Calculations on Cs3Mn2O4 (Fddd) with PBE+U yield a cell volume (Z = 8) of 1493 Å³.

Calculations on TiCu$_{3}$ (P4/mmm) with SG4 yield a cell volume of 50.27 Å³ and a number of atoms in the cell of 4.

With r²SCAN, we obtain for 2H-GaSb a cell volume of 115.3 Å³ and a number of atoms in the cell of 4.

With r²SCAN+rVV10, we obtain for Hf$_{4}$TiSe$_{5}$Te$_{5}$ (P3m1) a cell volume of 410.7 Å³, a number of formula units Z of 1 and a volume per atom of 27.38 Å³.

With r²SCAN+D3(BJ), we obtain for C10H12P2O8S2 (P-1) a cell volume of 380.9 Å³ and a number of formula units Z of 1.

Calculations on orthorhombic CsSnBr3 (Pnma) with r²SCAN yield a cell volume (Z = 4) of 782.6 Å³ and a volume per atom of 39.13 Å³.

With r²SCAN+U, we obtain for ilmenite-type LiAsO$_{3}$ a cell volume (hexagonal axes) of 284.7 Å³ and a number of atoms in the cell of 30.

Calculations on Cu$_{2}$AuSbSe$_{4}$ (I-42m) with r²SCAN yield a cell volume of 383.4 Å³ and a number of atoms in the cell of 16.

Calculations on Co3PdGeSi3 (R3) with r²SCAN yield a cell volume (hexagonal axes, 24 atoms) of 281.9 Å³.

Calculations on hexagonal NbSi$_{2}$ with MACE-MPA-0 (a learned potential that was trained on PBE), at its own relaxed structure and not DFT's yield a cell volume of 132.1 Å³ and a number of atoms in the cell of 9.

Calculations on alpha-ZrNCl (Pmmn) with rev-vdW-DF2 yield a cell volume of 118.4 Å³ and a number of atoms in the cell of 6.

With r²SCAN, we obtain for TiCuAu (I4mm) a cell volume (6 atoms) of 90.30 Å³.